DFT results

Compound, Symmetry, System, Method, Core-level binding energy referenced to the Fermi level [eV], XPS binding energy shift [eV], Initial-state core-level shift [eV], Relaxation contribution to the binding energy shift [eV]
Ta3Si, P42/n, "Ta 4f core level, reference: tantalum, in space group 229", r2SCAN meta-GGA, 22.26, 0.66, 0.56, 0.10